Ca2H3I (P-3m1, trigonal) / r2SCAN / ab-plane effective electron mass: 1.1 m_0 / electron effective mass along c: 0.46 m_0